formula	symmetry	method	result
SiGeN2O	P21	PBEsol	cell volume 129.0 Å³; number of atoms in the cell 10
Be4Te3O	P-43m	PBEsol	cell volume (Z = 1) 138.7 Å³
InB4N3P2	Cm	SOGGA	cell volume 196.2 Å³; number of formula units Z 2
rhombohedral IrCuAl<sub>4</sub> intermetallic	R-3m, #166	PBE	cell volume (hexagonal axes, Z = 3) 300.9 Å³
hexagonal Ba<sub>2</sub>La<sub>3</sub>Sb<sub>3</sub>As	P6<sub>3</sub>/mcm, #193	r²SCAN	cell volume 623.7 Å³; number of formula units Z 2
monoclinic C<sub>19</sub>H<sub>19</sub>NS	P2<sub>1</sub>, #4	r2SCAN+rVV10	cell volume 769.6 Å³; number of formula units Z 2; volume per atom 9.620 Å³
Cs2KCrF5	I4/mmm	r2SCAN+U+rVV10	cell volume (36 atoms) 710.3 Å³
rhombohedral KTa(BO<sub>3</sub>)<sub>2</sub>	R-3, #148	r²SCAN	cell volume (hexagonal axes) 375.9 Å³; number of atoms in the cell 30